Computed values

compound, symmetry, theory, result
praseodymium phosphide PrP₂, P2₁/c, r2SCAN, stiffness coefficient c46 -2.1 GPa
gallium antimonide GaSb, R3̄m, r²SCAN+rVV10, stiffness coefficient c11 99.7 GPa; stiffness coefficient c12 31.9 GPa; stiffness coefficient c13 26.5 GPa; stiffness coefficient c33 114 GPa; stiffness coefficient c44 29.9 GPa; stiffness coefficient c14 -8.7 GPa
CrPd₂Pt₈ intermetallic, C2/m, r2SCAN, stiffness coefficient c44 94.5 GPa; stiffness coefficient c55 63.9 GPa; stiffness coefficient c66 92.1 GPa; stiffness coefficient c15 -6.5 GPa; stiffness coefficient c25 0.3 GPa; stiffness coefficient c35 9.9 GPa
MnP₂S₆, R3, r²SCAN+rVV10, stiffness coefficient c11 95.2 GPa; stiffness coefficient c12 23.4 GPa; stiffness coefficient c13 3.1 GPa; stiffness coefficient c33 31.4 GPa; stiffness coefficient c44 6.4 GPa; stiffness coefficient c14 -0.4 GPa
plutonium iridium silicide PuIr₂Si₂, P4/nmm, r2SCAN, stiffness coefficient c11 280 GPa; stiffness coefficient c12 140 GPa; stiffness coefficient c13 140 GPa; stiffness coefficient c33 291 GPa; stiffness coefficient c44 70.4 GPa; stiffness coefficient c66 69.3 GPa
HfTi₄Al intermetallic, Cmmm, r2SCAN, stiffness coefficient c44 65.7 GPa; stiffness coefficient c55 100 GPa; stiffness coefficient c66 65.7 GPa
BaYMg₄ intermetallic, F4̄3m, r2SCAN, stiffness coefficient c11 52.1 GPa; stiffness coefficient c12 21.8 GPa; stiffness coefficient c44 25.3 GPa
HfZr₂Ga₉ intermetallic, P4/mmm, r2SCAN, stiffness coefficient c11 148 GPa; stiffness coefficient c12 82.0 GPa; stiffness coefficient c13 84.5 GPa; stiffness coefficient c33 143 GPa; stiffness coefficient c44 39.0 GPa; stiffness coefficient c66 40.9 GPa